crystal	symmetry	method	result
Mn4GaSiC2	P-6m2	r2SCAN	energy above hull 82 meV/atom; cohesive energy 4.59 eV/atom; states at Fermi level 0.44 per eV per atom; unenhanced Sommerfeld coefficient 8.32 mJ/(mol K²); density 6.54 g/cm³
CrMnRu4Ga2	P4/mmm	r2SCAN	energy above hull 0.0 meV/atom; cohesive energy 4.98 eV/atom; states at Fermi level 0.74 per eV per atom; unenhanced Sommerfeld coefficient 13.92 mJ/(mol K²); density 10.18 g/cm³
CuRhVS4	Imma	r2SCAN	energy above hull 11 meV/atom; cohesive energy 4.48 eV/atom; states at Fermi level 0.42 per eV per atom; unenhanced Sommerfeld coefficient 6.93 mJ/(mol K²); density 4.86 g/cm³
Sc3RhAu2	P4/mmm	r2SCAN	energy above hull 20 meV/atom; cohesive energy 4.97 eV/atom; states at Fermi level 0.59 per eV per atom; unenhanced Sommerfeld coefficient 8.28 mJ/(mol K²); density 9.49 g/cm³; formation energy with spin-orbit coupling -0.934 eV/atom
Ba8RhPtAg2	P2/m	r2SCAN	energy above hull 29 meV/atom; cohesive energy 3.09 eV/atom; states at Fermi level 0.47 per eV per atom; unenhanced Sommerfeld coefficient 13.3 mJ/(mol K²); density 4.76 g/cm³; formation energy with spin-orbit coupling -0.314 eV/atom
Hf3Pt2Si3	Cmcm	r2SCAN	energy above hull 34 meV/atom; cohesive energy 6.61 eV/atom; states at Fermi level 0.34 per eV per atom; unenhanced Sommerfeld coefficient 6.48 mJ/(mol K²); density 12.77 g/cm³; formation energy with spin-orbit coupling -1.045 eV/atom
La2NiAl	R3m	r2SCAN	energy above hull 92 meV/atom; cohesive energy 4.34 eV/atom; states at Fermi level 1.02 per eV per atom; unenhanced Sommerfeld coefficient 9.60 mJ/(mol K²); density 6.16 g/cm³
Ba2NiO4	I4/mmm	r2SCAN+U	energy above hull 64 meV/atom; states at Fermi level 0.48 per eV per atom; unenhanced Sommerfeld coefficient 7.91 mJ/(mol K²); density 6.38 g/cm³
Ba2Ag4Zn3Sn	P-4m2	r2SCAN	energy above hull 84 meV/atom; cohesive energy 2.56 eV/atom; states at Fermi level 0.44 per eV per atom; unenhanced Sommerfeld coefficient 10.5 mJ/(mol K²); density 7.03 g/cm³; formation energy with spin-orbit coupling -0.242 eV/atom
Rh2PdCu9	P4/mmm	r2SCAN	energy above hull 32 meV/atom; cohesive energy 4.17 eV/atom; states at Fermi level 0.73 per eV per atom; unenhanced Sommerfeld coefficient 20.5 mJ/(mol K²); density 10.01 g/cm³
Ag2CdPuO6	R-3	r2SCAN	energy above hull 102 meV/atom; cohesive energy 4.01 eV/atom; states at Fermi level 0.41 per eV per atom; unenhanced Sommerfeld coefficient 9.6 mJ/(mol K²); density 8.22 g/cm³; formation energy with spin-orbit coupling -1.369 eV/atom
Sc4Hf3TaN8	R-3m	r2SCAN	energy above hull 41 meV/atom; cohesive energy 7.10 eV/atom; states at Fermi level 0.25 per eV per atom; unenhanced Sommerfeld coefficient 9.3 mJ/(mol K²); density 9.26 g/cm³; formation energy with spin-orbit coupling -2.006 eV/atom